{"compound": "BaSc2OF6", "space_group": "P4/mbm", "method": "r2SCAN", "cell volume V (20 atoms) [Å³]": 285.2, "volume per atom [Å³]": 14.26}
{"compound": "rock salt HfN", "space_group": "Fm-3m", "method": "LDA", "unit cell volume (8 atoms) [Å³]": 89.23}
{"compound": "Ti2Ru", "space_group": "I4/mmm", "method": "HSE06", "volume of the unit cell (Z = 2) [Å³]": 90.26}
{"compound": "K4Na2PBi", "space_group": "P-6m2", "method": "HSE06", "unit cell volume [Å³]": 280.6, "number of formula units Z": 1}
{"compound": "C4H6N8O4", "space_group": "Fdd2", "method": "r2SCAN+rVV10", "unit-cell volume (Z = 8) [Å³]": 1577}
{"compound": "Pb2MnSc3", "space_group": "P-3m1", "method": "HSE06", "volume of the conventional unit cell (6 atoms) [Å³]": 136.3}
{"compound": "NbOIBr", "space_group": "C2", "method": "r2SCAN+rVV10", "unit cell volume (Z = 4) [Å³]": 397.6, "volume per atom [Å³]": 24.85}
{"compound": "CuPtZr2", "space_group": "P4/mmm", "method": "PET-OMAD-S (machine-learned potential)", "remark": "doubtful: it relaxed to a cell whose proportions differ from the given one's by over 8%", "conventional cell volume (Z = 1) [Å³]": 69.68, "volume per atom [Å³]": 17.42}